| Formula | Symmetry | System | Theory | Result |
|---|---|---|---|---|
| Zr3Ti5Re | P1, triclinic | - | DFT (r2SCAN) | net spin moment 0.0 Bohr magnetons per atom |
| 2H-MoS2 | - | K in an interstitial position | r2SCAN+rVV10 with HSE06 band edges | transition level ε(1+/0) measured from the VBM 1.38 eV; transition level ε(1+/0) measured down from the CBM 0.09 eV |